Computed values

r²SCAN+U shifted to the HSE06 gap predicts that NiNb2O6 in C2/m has a principal refractive index at 589 nm (axis inclined 24° to c) of 2.26, an index of refraction at 47° to the a-axis for a wavelength of 589 nm of 2.51 and a RI at 589 nm (along b) of 2.60. r²SCAN+rVV10 shifted to the HSE06 gap gives C28H28N4O2S2 in P-1 an index of refraction at 25° to the a-axis for a wavelength of 589 nm of 1.58, a principal refractive index at 589 nm (axis inclined 22° to c) of 2.10 and a n(589 nm) at 41° from the b axis of 2.14. Measurements on MnSe (Fm-3m) find a refractive index of 2.83 (extrapolated to infinite wavelength). Measurements on MnSe (cubic, Fm-3m) find a refractive index of 2.697. r²SCAN shifted to the HSE06 gap gives MnSe in R-3m a refractive index for 589 nm light polarised normal to the c axis of 3.15 and a refractive index n in the crystallographic c direction at λ = 589 nm of 3.14. r²SCAN+rVV10 shifted to the HSE06 gap gives C$_{4}$H$_{6}$O$_{2}$S$_{4}$ in P-1 an index of refraction at 38° to the a-axis for a wavelength of 589 nm of 1.86, a principal refractive index at 589 nm (axis inclined 19° to c) of 1.89 and an index of refraction at 52° to the a-axis for a wavelength of 589 nm of 2.08. r²SCAN shifted to the HSE06 gap + spin-orbit coupling gives PbCPH6Cl3 in Pm an index of refraction at 43° to the a-axis for a wavelength of 589 nm of 2.12, a RI at 589 nm (along b) of 2.20 and a principal refractive index at 589 nm (axis inclined 36° to c) of 2.22. r²SCAN shifted to the HSE06 gap predicts that PtCuSbS$_{3}$ in P2$_{1}$2$_{1}$2$_{1}$ has a refractive index n$_{a}$ at 589 nm of 4.00, a RI at 589 nm (along b) of 4.35 and a refractive index n in the crystallographic c direction at λ = 589 nm of 4.19. r²SCAN+rVV10 shifted to the HSE06 gap gives C$_{16}$H$_{39}$NaO$_{6}$Si$_{3}$ in R3 a refractive index for 589 nm light polarised normal to the c axis of 1.61 and a refractive index n in the crystallographic c direction at λ = 589 nm of 1.59. r²SCAN shifted to the HSE06 gap gives Ga$_{2}$S$_{3}$ in P2$_{1}$/c a RI at 589 nm (along b) of 2.29, a n(589 nm) nearly ⊥ bc of 2.36 and a principal refractive index at 589 nm (axis inclined 3° to c) of 2.41. r²SCAN shifted to the HSE06 gap predicts that MgBa$_{2}$B$_{6}$O$_{12}$ in R-3 has a refractive index for 589 nm light polarised normal to the c axis of 1.71 and a refractive index n in the crystallographic c direction at λ = 589 nm of 1.62. When Ti3O5 (C2/m) is measured, the refractive index is 2.19 (at 589 nm, least principal value). r²SCAN+U shifted to the HSE06 gap gives Ti$_{3}$O$_{5}$ in Cmc2$_{1}$ a refractive index n$_{a}$ at 589 nm of 2.65, a RI at 589 nm (along b) of 2.48 and a refractive index n in the crystallographic c direction at λ = 589 nm of 2.46. As measured, AgGaS2 (I-42d) has a refractive index of 2.4582 (at 1000 nm, in the basal plane) and a refractive index of 2.29 (single crystal, at 10600 nm, along c, 293 K). r²SCAN shifted to the HSE06 gap gives AgGaS2 in Pna21 a refractive index n$_{a}$ at 589 nm of 2.56, a RI at 589 nm (along b) of 2.57 and a refractive index n in the crystallographic c direction at λ = 589 nm of 2.60. r²SCAN shifted to the HSE06 gap gives Er2CuB4O10 in P21/c a RI at 589 nm (along b) of 1.78, an index of refraction at 14° to the a-axis for a wavelength of 589 nm of 1.82 and a principal refractive index at 589 nm (axis inclined 14° to c) of 1.84. r²SCAN+U shifted to the HSE06 gap predicts that GdCeCl$_{3}$ in C2/m has a n(589 nm) nearly ⊥ bc of 1.70, a principal refractive index at 589 nm (axis inclined 9° to c) of 2.12 and a n(589 nm) at 5° from the b axis of 3.12. r²SCAN shifted to the HSE06 gap predicts that Cu$_{2}$K$_{3}$O$_{4}$ in Cmcm has a refractive index n$_{a}$ at 589 nm of 1.99, a RI at 589 nm (along b) of 1.73 and a refractive index n in the crystallographic c direction at λ = 589 nm of 2.49. r²SCAN shifted to the HSE06 gap predicts that TaRa$_{2}$Li$_{3}$N$_{4}$ in C2/c has a principal refractive index at 589 nm (axis inclined 48° to c) of 2.42, an index of refraction at 20° to the a-axis for a wavelength of 589 nm of 2.43 and a RI at 589 nm (along b) of 2.48. r²SCAN shifted to the HSE06 gap gives Zn$_{2}$K$_{2}$O$_{3}$ in P2$_{1}$/c a principal refractive index at 589 nm (axis inclined 48° to c) of 1.85, a RI at 589 nm (along b) of 1.88 and an index of refraction at 24° to the a-axis for a wavelength of 589 nm of 1.88. r²SCAN+rVV10 shifted to the HSE06 gap gives SnP2O6F2 in P-3 a refractive index for 589 nm light polarised normal to the c axis of 1.58 and a refractive index n in the crystallographic c direction at λ = 589 nm of 1.54. r²SCAN+rVV10 shifted to the HSE06 gap predicts that Cs2ZnPo2 in Ibam has a refractive index n$_{a}$ at 589 nm of 2.58, a RI at 589 nm (along b) of 2.61 and a refractive index n in the crystallographic c direction at λ = 589 nm of 2.76. r²SCAN shifted to the HSE06 gap gives BiSO$_{4}$F in C2/m a n(589 nm) nearly ⊥ bc of 1.77, a principal refractive index at 589 nm (axis inclined 10° to c) of 1.81 and a RI at 589 nm (along b) of 1.81. r²SCAN shifted to the HSE06 gap gives V$_{4}$PbBa$_{3}$O$_{14}$ in P-1 a principal refractive index at 589 nm (axis inclined 40° to c) of 2.01, a n(589 nm) at 39° from the b axis of 2.05 and a principal refractive index at 589 nm (axis inclined 51° to c) of 2.09. r²SCAN shifted to the HSE06 gap gives Hg$_{2}$SrO$_{2}$Cl$_{2}$ in P2$_{1}$/c a RI at 589 nm (along b) of 2.03, an index of refraction at 49° to the a-axis for a wavelength of 589 nm of 2.05 and a principal refractive index at 589 nm (axis inclined 17° to c) of 2.08. r²SCAN+rVV10 shifted to the HSE06 gap predicts that RbAgH2Cl4 in I222 has a refractive index n$_{a}$ at 589 nm of 1.80, a RI at 589 nm (along b) of 1.73 and a refractive index n in the crystallographic c direction at λ = 589 nm of 1.66. r²SCAN shifted to the HSE06 gap predicts that LiCd$_{4}$Ge$_{5}$O$_{15}$H in P-1 has an index of refraction at 28° to the a-axis for a wavelength of 589 nm of 1.82, a principal refractive index at 589 nm (axis inclined 18° to c) of 1.82 and a n(589 nm) at 38° from the b axis of 1.85. r²SCAN shifted to the HSE06 gap predicts that GdSb$_{3}$O$_{9}$ in P2$_{1}$/m has a principal refractive index at 589 nm (axis inclined 20° to c) of 1.99, a RI at 589 nm (along b) of 2.01 and an index of refraction at 23° to the a-axis for a wavelength of 589 nm of 2.04. r²SCAN shifted to the HSE06 gap + spin-orbit coupling predicts that UGaNaO$_{5}$ in C2/c has a RI at 589 nm (along b) of 1.94, an index of refraction at 4° to the a-axis for a wavelength of 589 nm of 1.95 and an index of refraction at 589 nm almost perpendicular to the ab-plane of 1.99. r²SCAN shifted to the HSE06 gap gives double perovskite PtZnLa$_{2}$O$_{6}$ a principal refractive index at 589 nm (axis inclined 59° to c) of 2.36, a RI at 589 nm (along b) of 2.38 and an index of refraction at 24° to the a-axis for a wavelength of 589 nm of 2.38. r²SCAN shifted to the HSE06 gap gives ordered Mg$_{0.5}$Zn$_{0.5}$O in R-3m a refractive index for 589 nm light polarised normal to the c axis of 1.87 and a refractive index n in the crystallographic c direction at λ = 589 nm of 1.88. r²SCAN shifted to the HSE06 gap + spin-orbit coupling gives AgBiSBr2 in Cmcm a refractive index n$_{a}$ at 589 nm of 3.50, a RI at 589 nm (along b) of 3.19 and a refractive index n in the crystallographic c direction at λ = 589 nm of 3.23. r²SCAN+U shifted to the HSE06 gap gives VZnBi$_{2}$O$_{6}$ in Cm an index of refraction at 55° to the a-axis for a wavelength of 589 nm of 2.28, a RI at 589 nm (along b) of 2.37 and a principal refractive index at 589 nm (axis inclined 18° to c) of 2.38. r²SCAN+rVV10 shifted to the HSE06 gap gives RbHgNpTe3 in Cmcm a refractive index n$_{a}$ at 589 nm of 3.60, a RI at 589 nm (along b) of 2.82 and a refractive index n in the crystallographic c direction at λ = 589 nm of 3.22. r²SCAN shifted to the HSE06 gap gives NbK$_{3}$O$_{3}$S in P2$_{1}$/m a RI at 589 nm (along b) of 1.79, a principal refractive index at 589 nm (axis inclined 45° to c) of 1.79 and an index of refraction at 31° to the a-axis for a wavelength of 589 nm of 1.88. r²SCAN+U+rVV10 shifted to the HSE06 gap predicts that RbCoIrCl6 in C2 has a refractive index n in the crystallographic c direction at λ = 589 nm of 1.82, a refractive index n$_{a}$ at 589 nm of 1.87 and a RI at 589 nm (along b) of 1.88.